{"formula": "CsEu(SeO4)2", "sg": "R-3", "xc": "r2SCAN meta-GGA", "effective density of valence states at 300 K [per cm³]": 1.3e+21, "distance to the next valence band of its spin [eV]": 0.00, "distance to the valence top of the other spin [eV]": 0.23}
{"formula": "RbBe2P3O10", "sg": "C2/c", "case": "holes", "xc": "r2SCAN with spin–orbit coupling", "remark": "The holes are so heavy that they may hop rather than move in bands, which the calculation assumes", "Seebeck coefficient at 300 K (doping 1e+18 per cm³) [μV/K]": 789, "Seebeck coefficient at 300 K (doping 1e+19 per cm³) [μV/K]": 590, "Seebeck coefficient at 300 K (doping 1e+20 per cm³) [μV/K]": 392, "Seebeck coefficient at 300 K (doping 1e+21 per cm³) [μV/K]": 190}
{"formula": "(210)-oriented Cd4TeSe3 surface", "sg": "P-43m, cubic", "xc": "r2SCAN+rVV10", "surface energy [J/m2]": 0.6}
{"formula": "Mg0.75Mn0.25CuSb", "sg": "F-43m, cubic", "case": "random substitutional alloy", "xc": "r2SCAN meta-GGA", "volume [Å³/atom]": 19}
{"formula": "Cu4Hg2SiGeS4Se4", "sg": "P1, triclinic", "case": "at 8 GPa", "xc": "HSE06 hybrid DFT", "longest distance from Ge to its first shell of neighbours [Å]": 2.321, "change in volume [%]": -9.202}
{"formula": "PbSnTe2", "sg": "R3m, rhombohedral", "case": "tellurium vacancy defect, site 3a at 0 0 0.77", "xc": "r2SCAN+rVV10 with HSE06 band edges", "remark": "further charges may be stable", "transition level above valence band (+2/0) [eV]": 0.32, "transition level below conduction band (+2/0) [eV]": 0.21}
{"formula": "La4C5Cl2", "sg": "C2/m, monoclinic", "xc": "r2SCAN meta-GGA", "states at the Fermi level [per eV per atom]": 0.36}
{"formula": "HfTiMn4", "sg": "Cmc2_1, orthorhombic", "case": "double counting: fixed, bands: pbesol, kelvin: 600", "xc": "PBEsol+DMFT at 600 K with a fixed double counting", "magnetic ions' share of the states at the poorer edge of the gap by DMFT, taken as 0 if there is no gap or a wide band sets it [%]": 0.00}
{"formula": "MgZn7O8", "sg": "P3m1", "case": "Ce on Zn's site, site 1b at 1/3 2/3 0.5, in the growth that favours it most", "xc": "r2SCAN with HSE06 band edges", "remark": "further charges may be stable", "formation energy with Fermi level at valence band top (charge +2) [eV]": -2.78, "formation energy with Fermi level at valence band top (charge +1) [eV]": -1.07}
{"formula": "Pd6Cu2Zn", "sg": "C2/m, monoclinic", "xc": "r2SCAN meta-GGA", "quadrupole coupling size (Zn) [MHz]": 5.79, "highest NQR line (Zn) [MHz]": 1.64}
{"formula": "HfTi5N4", "sg": "C2/m, monoclinic", "xc": "r2SCAN+DMFT at 600 K with no U on the anions", "weight of the conductivity under 0.5 eV by DMFT, as a share of the bands' [%]": 98, "daylight transmittance of a metal's 10 nm film by DMFT [%]": 28, "solar absorptance of a flat surface by DMFT [%]": 42.4, "absorption coefficient at 5000 nm by DMFT [per μm]": 30.1, "reflectance at 5000 nm by DMFT [%]": 87, "paramagnet's gap in DMFT's optics [eV]": 0.0}
{"formula": "TlGeF2Br", "sg": "P2_1/m, monoclinic", "xc": "GW (G0W0 from r2SCAN)", "calculated smallest direct gap [eV]": 4.391}
{"formula": "Ba2SH2", "sg": "P-3m1, trigonal", "xc": "HSE06 hybrid DFT", "volume [Å³/atom]": 26}
{"formula": "SrAuF6", "sg": "P-1, triclinic", "xc": "r2SCAN meta-GGA", "shear modulus [GPa]": 24.3, "Young's modulus [GPa]": 62.2, "Poisson ratio": 0.28, "density [g/cm³]": 6.24, "hydrostatic bulk modulus [GPa]": 43.5, "universal anisotropy index": 1.9}
{"formula": "In4AlP4Sb", "sg": "Imm2, orthorhombic", "xc": "SOGGA11-X", "calculated smallest direct gap [eV]": 2.759}
{"formula": "monoclinic LuAM", "xc": "r2SCAN with spin–orbit coupling", "valence spin splitting [meV]": 0.00, "valence spin splitting coefficient α [eV Å]": 0.00, "conduction spin splitting [meV]": 0.00, "conduction spin splitting coefficient α [eV Å]": 0.00}